formula, space group, functional, unit cell volume [Å³], number of formula units Z, volume per atom [Å³]
Fe1 Nb2 Pd1, P4/mmm, DFT (r2SCAN), 61.60, 1, 15.40